Simulation summary

Calculations on ordered Hf0.5Zr0.5B2 (P6/mmm, no. 191) with LDA yield a volume of the conventional unit cell (6 atoms) of 58.18 Å³. Calculations on ZrO2 (C2/m, no. 12) with OFR2 yield a volume of the conventional unit cell of 265.7 Å³ and a number of formula units Z of 6. With r²SCAN, we obtain for LaPtPdIn (R3m) a volume of the conventional unit cell (hexagonal axes) of 268.0 Å³ and a number of atoms in the cell of 12. With GFN1-xTB (tight binding), we obtain for InAl5P6 (Cm) a volume of the conventional unit cell of 536.2 Å³ and a number of atoms in the cell of 24.